Simulation summary

DFT-HSE06 predicts that Ti2AgZnGa2 [P-6m2] (at p = 12 GPa) has a lowest ω_opt(Γ) (< 0 if imaginary) of 57.06 1/cm.
DFT-r2SCAN predicts that Ru2Si [C2/m] has an ε_2 at 3 eV excluding the intraband (Drude) term of 27 and an ε_2 at 5 eV excluding the intraband (Drude) term of 8.4.